r2SCAN+rVV10 predicts that amorphous Si71H29 at 2.056 g/cm³ (remark: a learned potential made the glass; this method failed its lab check; its conductivities tend to be low) has a thermal conductivity at 300 K from Allen-Feldman theory of 0.549 W/(m K) and a thermal diffusivity at 300 K of 0.322 mm²/s.
r2SCAN+rVV10 gives amorphous GeSbSe (atomic ratio Ge:Sb:Se = 38:19:43) (remark: a learned potential made the glass; this method failed its lab check; its conductivities tend to be low) a thermal conductivity at 300 K from Allen-Feldman theory of 0.173 W/(m K) and a thermal diffusivity at 300 K of 0.122 mm²/s.
r2SCAN+rVV10 gives amorphous Si70Ba20La10 oxynitride with 16% N (remark: a learned potential made the glass; this method failed its lab check; its conductivities tend to be low) a thermal conductivity at 300 K from Allen-Feldman theory of 0.667 W/(m K) and a thermal diffusivity at 300 K of 0.361 mm²/s.
r2SCAN+rVV10 gives amorphous AsSbTeSe (atomic ratio As:Sb:Te:Se = 28:6:52:14) (remark: a learned potential made the glass; this method failed its lab check; its conductivities tend to be low) a thermal conductivity at 300 K from Allen-Feldman theory of 0.135 W/(m K) and a thermal diffusivity at 300 K of 0.112 mm²/s.
r2SCAN+rVV10 gives amorphous SiTeS (atomic ratio Si:Te:S = 20:27:53) (remark: a learned potential made the glass; this method failed its lab check; its conductivities tend to be low) a thermal conductivity at 300 K from Allen-Feldman theory of 0.158 W/(m K) and a thermal diffusivity at 300 K of 0.132 mm²/s.
r2SCAN+rVV10 predicts that amorphous Zn78Si22 oxide (remark: a learned potential made the glass; this method failed its lab check; its conductivities tend to be low) has a thermal conductivity at 300 K from Allen-Feldman theory of 0.687 W/(m K) and a thermal diffusivity at 300 K of 0.272 mm²/s.
r2SCAN+rVV10 gives amorphous Ta₂₁.₇Ti₅.₁Si₃O₇₀.₃ (remark: a learned potential made the glass; this method failed its lab check; its conductivities tend to be low) a thermal conductivity at 300 K from Allen-Feldman theory of 0.695 W/(m K) and a thermal diffusivity at 300 K of 0.313 mm²/s.
r2SCAN+rVV10 gives amorphous AsTeSe (atomic ratio As:Te:Se = 42:23:35) (remark: a learned potential made the glass; this method failed its lab check; its conductivities tend to be low) a thermal conductivity at 300 K from Allen-Feldman theory of 0.142 W/(m K) and a thermal diffusivity at 300 K of 0.109 mm²/s.
r2SCAN+rVV10 predicts that amorphous Ta₁₄.₉Hf₈.₁La₄.₇Nb₃.₄O₆₈.₉ (remark: a learned potential made the glass; this method failed its lab check; its conductivities tend to be low) has a thermal conductivity at 300 K from Allen-Feldman theory of 0.706 W/(m K) and a thermal diffusivity at 300 K of 0.307 mm²/s.
r2SCAN+rVV10 gives amorphous Ge₃Si₃Se₄ (remark: a learned potential made the glass; this method failed its lab check; its conductivities tend to be low) a thermal conductivity at 300 K from Allen-Feldman theory of 0.214 W/(m K) and a thermal diffusivity at 300 K of 0.148 mm²/s.
r2SCAN+rVV10 predicts that amorphous In40Sn29Ge19Zn12 oxide (remark: a learned potential made the glass; this method failed its lab check; its conductivities tend to be low) has a thermal conductivity at 300 K from Allen-Feldman theory of 0.736 W/(m K) and a thermal diffusivity at 300 K of 0.300 mm²/s.
r2SCAN+rVV10 gives amorphous GeTeS (atomic ratio Ge:Te:S = 8:9:83) (remark: a learned potential made the glass; this method failed its lab check; its conductivities tend to be low) a thermal conductivity at 300 K from Allen-Feldman theory of 0.153 W/(m K) and a thermal diffusivity at 300 K of 0.115 mm²/s.
r2SCAN+rVV10 gives amorphous Y₂₉Zr₆.₅Si₂.₇O₆₁.₈ (remark: a learned potential made the glass; this method failed its lab check; its conductivities tend to be low) a thermal conductivity at 300 K from Allen-Feldman theory of 0.917 W/(m K) and a thermal diffusivity at 300 K of 0.390 mm²/s.
r2SCAN+rVV10 predicts that amorphous SiCN:H (43 at.% Si, 9 at.% C, 27 at.% N and 21 at.% H, density 2.401 g/cm³) (remark: a learned potential made the glass; this method failed its lab check; its conductivities tend to be low) has a thermal conductivity at 300 K from Allen-Feldman theory of 0.846 W/(m K) and a thermal diffusivity at 300 K of 0.448 mm²/s.
r2SCAN+rVV10 gives amorphous GeS₂ (remark: a learned potential made the glass; this method failed its lab check; its conductivities tend to be low) a thermal conductivity at 300 K from Allen-Feldman theory of 0.225 W/(m K) and a thermal diffusivity at 300 K of 0.175 mm²/s.
r2SCAN+rVV10 gives amorphous Zr₁₇.₂Ta₉.₇Nb₂.₂Ti₂.₂O₆₈.₇ (remark: a learned potential made the glass; this method failed its lab check; its conductivities tend to be low) a thermal conductivity at 300 K from Allen-Feldman theory of 0.892 W/(m K) and a thermal diffusivity at 300 K of 0.369 mm²/s.
r2SCAN+rVV10 predicts that amorphous Sn49Zn26Al18In7 oxide (remark: a learned potential made the glass; this method failed its lab check; its conductivities tend to be low) has a thermal conductivity at 300 K from Allen-Feldman theory of 0.806 W/(m K) and a thermal diffusivity at 300 K of 0.316 mm²/s.
r2SCAN+rVV10 gives amorphous Si₁₀.₇Ga₉.₃Zn₈.₉W₆.₈O₆₄.₄ (remark: a learned potential made the glass; this method failed its lab check; its conductivities tend to be low) a thermal conductivity at 300 K from Allen-Feldman theory of 0.556 W/(m K) and a thermal diffusivity at 300 K of 0.271 mm²/s.